Calculated properties

Li2MnFeO4 [P2] by PET-OMat-S (machine-learned potential) => unit-cell volume (Z = 1) 75.71 Å³, volume per atom 9.464 Å³
MnSrGe2O7 [Cmcm] by PBE+U => unit-cell volume (44 atoms) 630.1 Å³, volume per atom 14.32 Å³
TiPtF4 [P-1] by r2SCAN+U => unit-cell volume (Z = 12) 937.4 Å³, volume per atom 13.02 Å³
InCo2Y2 [Immm] by MACE-MPA-0 (machine-learned potential) => unit-cell volume (10 atoms) 200.9 Å³, volume per atom 20.09 Å³
Ag2Ba2SeTeCl2 [P4mm] by DFT (PBEsol) => unit-cell volume 212.0 Å³, number of atoms in the cell 8
TlLi3Cl6 [R3] by r2SCAN+rVV10 => unit-cell volume (hexagonal axes, 30 atoms) 621.0 Å³, volume per atom 20.70 Å³
YSnGe [Cmcm] by DFT (r2SCAN) => unit-cell volume 286.9 Å³, number of formula units Z 4
Th2CoNi9 [Immm] by DFT (r2SCAN) => unit-cell volume (Z = 2) 330.5 Å³
MnTi2B2 [Immm] by DFT (r2SCAN) => unit-cell volume (Z = 2) 103.9 Å³, volume per atom 10.39 Å³
Pb3S2Se [I4/mmm] by DFT (PBE) => unit-cell volume 335.7 Å³, number of formula units Z 2, volume per atom 27.97 Å³
Al9Ir3Ce2 [Cmcm] by DFT (r2SCAN) => unit-cell volume 949.8 Å³, number of atoms in the cell 56, volume per atom 16.96 Å³
Y3CI3 [C2/m] by DFT (r2SCAN) => unit-cell volume 870.5 Å³, number of formula units Z 4, volume per atom 31.09 Å³